Simulation summary

r2SCAN gives cubic WRe [Pm-3m, no. 221] a unit cell volume (Z = 1) of 30.68 Å³.
r2SCAN predicts that hexagonal YNiGa [P6_3/mmc, no. 194] has a cell volume V (6 atoms) of 110.7 Å³.
PET-OMAD-S (machine-learned potential) predicts that beta-tellurium trioxide has a volume of the conventional unit cell (hexagonal axes, 24 atoms) of 293.5 Å³.
r2SCAN+rVV10 predicts that tetragonal Ca2Eu2Mg2N [I4_1/amd, no. 141] has a conventional cell volume of 777.6 Å³ and a number of atoms in the cell of 28.
r2SCAN+rVV10 gives cubic tellurium dioxide [Ia-3, no. 206] a volume of the unit cell (Z = 32) of 1472 Å³.
PET-OMat-S (machine-learned potential) predicts that TiWNbC2 [R3m] has a unit cell volume (hexagonal axes, 15 atoms) of 184.1 Å³.
PBEsol predicts that SrScAs [I4/mmm] has a cell volume V (Z = 4) of 303.9 Å³ and a volume per atom of 25.32 Å³.
MACE-MPA-0+D3(BJ) (machine-learned potential) gives Mg3Zn5S8 [Pm] a unit cell volume of 334.9 Å³ and a number of formula units Z of 1.
r2SCAN+U predicts that Ni2TaBO6 [Pnma] has a conventional cell volume (Z = 4) of 392.0 Å³.
PET-OMAD-S+D3(BJ) (machine-learned potential) gives InGaO3 [R-3] a unit-cell volume (hexagonal axes, Z = 6) of 330.6 Å³.
SevenNet-l3i5 (machine-learned potential) predicts that tetragonal Zr2CdAl [P4/mmm, no. 123] has a conventional cell volume (Z = 1) of 82.05 Å³.
GFN1-xTB (tight binding) gives tetragonal Ga3Al2P5 [I-4m2, no. 119] a unit cell volume of 440.8 Å³ and a number of formula units Z of 2.